DFT results

## Li2CaSnF8 [I-4]
r2SCAN results
atomic volume: 11.2 A^3/atom

## NiMnSc2O6 [P21/c, No. 14]
r2SCAN+U results
F_vib including zero-point energy at 50 K: 71 meV/atom
F_vib including zero-point energy at 100 K: 70 meV/atom
F_vib including zero-point energy at 200 K: 64 meV/atom
F_vib including zero-point energy at 298 K: 50 meV/atom
F_vib including zero-point energy at 600 K: -26 meV/atom
F_vib including zero-point energy at 1000 K: -182 meV/atom

## C3H6N8 [P-1, No. 2]
HSE06+D3(BJ) results
electron effective mass: 3.78 mₑ

## Ba3HfS5 [I4/mcm, No. 140]
r2SCAN+rVV10 results
remark: has imaginary modes; without LO-TO splitting
ω_max(Γ): 423 cm⁻¹

## Pd4Au5Ga [C2/m, No. 12]
r2SCAN results
ε2 at 0.5 eV excluding the intraband (Drude) term: 46
ε2 at 0.75 eV excluding the intraband (Drude) term: 27
ε2 at 1 eV excluding the intraband (Drude) term: 33
ε2 at 1.25 eV excluding the intraband (Drude) term: 34
ε2 at 1.5 eV excluding the intraband (Drude) term: 24
ε2 at 2 eV excluding the intraband (Drude) term: 16

## amorphous In19Sb19Ge13Se49
r2SCAN+rVV10 results
remark: a learned potential made the glass; its conductivities tend to be high
κ_min (Cahill-Pohl, 300 K): 0.32 W m⁻¹ K⁻¹
Cahill-Pohl minimum thermal conductivity at high temperature: 0.33 W m⁻¹ K⁻¹
longitudinal wave velocity: 2.63 km/s
transverse sound velocity: 1.44 km/s

## Ba2Ag4AuZn3 [P-4m2, No. 115]
r2SCAN results
optical dielectric constant (real part, 633 nm): -11
imaginary part of the dielectric function at 633 nm: 20

## Hf2Zr3N4(10-10) slab [P-3m1, No. 164], 11.1 Å film
SevenNet-l3i5 (machine-learned potential) results
surface energy σ: 1.93 J/m^2

## cobalt(II) hexafluoroantimonate [P-1, No. 2]
r2SCAN+U+rVV10 results
average QTAIM charge of Co: 1.61 e
average QTAIM charge of Sb: 3.40 e
average QTAIM charge of F: -0.70 e

## AgTa2O6 [C2/m, No. 12]
HSE06 results
largest sphere-integrated Ag moment magnitude: 0.53 μ_B

## Y3CBi [Cmmm]
r2SCAN results
lightness in the CIE L*a*b* color space: 68
colour parameter a*: 2
yellowness (b*): -1
CIELAB chroma: 3

## Rb4LiCd3F12 [Im-3m]
r2SCAN results
net spin moment: 0.05 μB per atom

## SrPt4In [F-43m]
r2SCAN results
abs. cross section per particle volume (small sphere in water, 400–700 nm): 13 μm²/μm³
abs. cross section per particle volume (small sphere in water, 700–1350 nm): 5.0 μm²/μm³

## M'-holmium tantalate
r2SCAN results
elastic constant C44: 64.9 GPa
elastic constant C55: 78.1 GPa
elastic constant C66: 76.9 GPa
elastic constant C15: 19.8 GPa
elastic constant C25: -7.0 GPa
elastic constant C35: 13.8 GPa

## C5H11CuNO7S [P21, No. 4]
r2SCAN+rVV10 shifted to the HSE06 gap results
long-wavelength refractive index: 1.66
electronic contribution to the dielectric constant: 2.74
n(589 nm): 1.68
static electronic birefringence: 0.050
birefringence at 589 nm: 0.056
Abbe number: 40

## alpha-aluminium fluoride
the RPA on formation and cohesion (on r2SCAN's orbitals) results
cohesive energy E_coh from ACFDT-RPA: 5.20 eV per atom
random-phase-approximation (RPA) formation energy: -3.85 eV per atom
measured: cohesive energy = 2067.5 kJ/mol, or 5.3571 eV per atom (298 K, enthalpy of atomisation at 298.15 K), formation enthalpy = -1504.1 kJ/mol, or -3.8972 eV/atom (hexagonal, 298 K)

## NiPd2Sb4 [C2/m, No. 12]
r2SCAN results
electronic DOS at the Fermi energy: 0.41 per eV per atom

## KCu3S2 [C2/m]
HSEsol results
formation energy: -0.62 eV per atom

## Sn(BF4)F [Cc, No. 9]
r2SCAN+rVV10 results
rate of change of the band gap with pressure: -88.3 meV/GPa
calculated volumetric deformation potential of the energy gap: 1.54 eV
calculated hydrostatic deformation potential of the lowest direct gap (dE/d ln V): 0.58 eV
bulk modulus (K): 17.4 GPa

## Ni2PdSn4 [R-3m, No. 166]
r2SCAN results
net spin moment: 0.00 μB per atom

## C12H18Cd3N12O2S4 [P-1, No. 2]
r2SCAN+rVV10 results
EFG Vzz (O): 9.95 ×10²¹ V/m²
quadrupole asymmetry parameter for oxygen: 0.20
magnitude of e²qQ/h at the O site: 6.16 MHz
highest O NQR frequency: 1.83 MHz

## BaSrAg [I4mm, No. 107]
r2SCAN results
Ba-5d N(EF) per eV per Ba atom: 1.01
Sr-4d N(EF) per eV per Sr atom: 0.76
Ag-4d N(EF) per eV per Ag atom: 0.030

## LiInGaAsTe2 [Imm2, No. 44]
DD-r2SCANH with spin-orbit coupling results
bandgap difference (lowest direct − fundamental, DD-r2SCANH): 0.00 eV

## glassy silicon germanium oxide (Si0.65Ge0.35O2)
r2SCAN+rVV10 results
remark: a learned potential made the glass
mass density: 2.758 g/cc
elastic modulus (E): 62.339 GPa
mean cationic coordination number ⟨CN⟩: 4.010
mean bond length: 1.666 Å
formation energy per atom (E_form): -2.524 eV per atom